Calculations on In2BaTe4 [I422] (element: Ba) with PBEsol, harmonic yield a PBEsol first phonon gap edge ratio (upper/lower, 1 if gapless) of 1.08, a ZPE (PBEsol) of 17.4 meV per atom, a S_vib (298 K, PBEsol) of 344.4 J/(mol K), a vibrational heat capacity at 298 K from PBEsol harmonic phonon calculations of 170.8 J/(mol K) and a PBEsol barium phonon band center of 72 1/cm.
With PBEsol, harmonic, we obtain for Ca2YN2 [P-3m1] a PBEsol first phonon gap edge ratio (upper/lower, 1 if gapless) of 1, a ZPE (PBEsol) of 49.0 meV per atom, a S_vib (298 K, PBEsol) of 117.5 J/(mol K) and a vibrational heat capacity at 298 K from PBEsol harmonic phonon calculations of 107.5 J/(mol K).
With PBEsol, harmonic, we obtain for LaB6 [Pm-3m] (element: La) a PBEsol first phonon gap edge ratio (upper/lower, 1 if gapless) of 1.66, a ZPE (PBEsol) of 111.9 meV per atom, a S_vib (298 K, PBEsol) of 81.9 J/(mol K), a vibrational heat capacity at 298 K from PBEsol harmonic phonon calculations of 95.2 J/(mol K), a PBEsol lanthanum phonon band center of 103 1/cm and a DFT-PBEsol per-axis ⟨u²⟩^(1/2) of La at T = 298 K of 0.072 Å. As measured, LaB6 (Pm-3m) has a standard entropy of 83 J/(mol K) (cubic) and a heat capacity of 96.9 J/(mol K) (298.15 K).
With PBEsol, harmonic, we obtain for Ir7Sc4Si6 [Im-3m] a PBEsol first phonon gap edge ratio (upper/lower, 1 if gapless) of 1.23, a ZPE (PBEsol) of 40.8 meV per atom, a S_vib (298 K, PBEsol) of 479 J/(mol K) and a vibrational heat capacity at 298 K from PBEsol harmonic phonon calculations of 381 J/(mol K).
With PBEsol, harmonic, we obtain for Si3O4NCl [Cm] a PBEsol first phonon gap edge ratio (upper/lower, 1 if gapless) of 1.1, a ZPE (PBEsol) of 95.8 meV per atom and a S_vib (298 K, PBEsol) of 138.6 J/(mol K).
Calculations on CoLuGeH2 [P-6m2] with PBEsol, harmonic yield a PBEsol first phonon gap edge ratio (upper/lower, 1 if gapless) of 1.08, a ZPE (PBEsol) of 92.0 meV per atom, a S_vib (298 K, PBEsol) of 116.5 J/(mol K) and a vibrational heat capacity at 298 K from PBEsol harmonic phonon calculations of 87.0 J/(mol K).
Calculations on HfAuAl [P-62m] (element: Au) with PBEsol, harmonic yield a PBEsol first phonon gap edge ratio (upper/lower, 1 if gapless) of 1.73, a ZPE (PBEsol) of 29.4 meV per atom, a S_vib (298 K, PBEsol) of 109.2 J/(mol K), a PBEsol gold phonon band center of 103 1/cm, a mean force constant of Au (PBEsol) of 146 N/m and a DFT-PBEsol per-axis ⟨u²⟩^(1/2) of Au at T = 0 K of 0.0307 Å.
With PBEsol, harmonic, we obtain for Zr2N [P42/mnm] a PBEsol first phonon gap edge ratio (upper/lower, 1 if gapless) of 1.58, a ZPE (PBEsol) of 53.3 meV per atom and a S_vib (298 K, PBEsol) of 69.0 J/(mol K).
With PBEsol, harmonic, we obtain for InLaBr4 [I41/amd] a PBEsol first phonon gap edge ratio (upper/lower, 1 if gapless) of 1, a ZPE (PBEsol) of 16.1 meV per atom and a S_vib (298 K, PBEsol) of 295.2 J/(mol K).
With PBEsol, harmonic, we obtain for CuLa2CsSe4 [Cmcm] (element: Cu) a PBEsol first phonon gap edge ratio (upper/lower, 1 if gapless) of 1, a ZPE (PBEsol) of 21.1 meV per atom, a S_vib (298 K, PBEsol) of 343.2 J/(mol K), a PBEsol copper phonon band center of 110 1/cm, a mean force constant of Cu (PBEsol) of 52 N/m and a DFT-PBEsol per-axis ⟨u²⟩^(1/2) of Cu at T = 0 K of 0.0532 Å.
With PBEsol, harmonic, we obtain for LuKO2 [P63/mmc] (element: Lu) a PBEsol first phonon gap edge ratio (upper/lower, 1 if gapless) of 1.03, a ZPE (PBEsol) of 47.9 meV per atom, a S_vib (298 K, PBEsol) of 101.2 J/(mol K), a vibrational heat capacity at 298 K from PBEsol harmonic phonon calculations of 86.0 J/(mol K), a PBEsol lutetium phonon band center of 135 1/cm and a DFT-PBEsol per-axis ⟨u²⟩^(1/2) of Lu at T = 298 K of 0.065 Å.
Calculations on Pd2ThGe2 [I4/mmm] (element: Ge) with PBEsol, harmonic yield a PBEsol first phonon gap edge ratio (upper/lower, 1 if gapless) of 1.16, a ZPE (PBEsol) of 24.7 meV per atom, a S_vib (298 K, PBEsol) of 200.0 J/(mol K), a PBEsol germanium phonon band center of 177 1/cm, a mean force constant of Ge (PBEsol) of 152 N/m and a DFT-PBEsol per-axis ⟨u²⟩^(1/2) of Ge at T = 0 K of 0.0415 Å.
With PBEsol, harmonic, we obtain for SmCo2Si2 [I4/mmm] a PBEsol first phonon gap edge ratio (upper/lower, 1 if gapless) of 1.38, a ZPE (PBEsol) of 46.7 meV per atom and a S_vib (298 K, PBEsol) of 123.5 J/(mol K).
With PBEsol, harmonic, we obtain for NiLi2P2 [I-4m2] a PBEsol first phonon gap edge ratio (upper/lower, 1 if gapless) of 1.39, a ZPE (PBEsol) of 53.1 meV per atom and a S_vib (298 K, PBEsol) of 113.0 J/(mol K).
With PBEsol, harmonic, we obtain for ScClF2 [P4/mmm] a PBEsol first phonon gap edge ratio (upper/lower, 1 if gapless) of 1, a ZPE (PBEsol) of 43.1 meV per atom and a S_vib (298 K, PBEsol) of 120.8 J/(mol K).
With PBEsol, harmonic, we obtain for CoRbCsH5 [P21/m] a PBEsol first phonon gap edge ratio (upper/lower, 1 if gapless) of 1.08, a ZPE (PBEsol) of 124.4 meV per atom and a S_vib (298 K, PBEsol) of 159.2 J/(mol K).